{"compound": "cubic Mg-Nb-Ir-Cu compound MgNbIrCu", "space_group": "No. 216", "method": "r2SCAN meta-GGA", "unit cell volume (Z = 4) [Å³]": 243.5}
{"compound": "trigonal InSiS3", "space_group": "No. 162", "method": "HSE06+D3", "cell volume [Å³]": 222.5, "number of formula units Z": 2}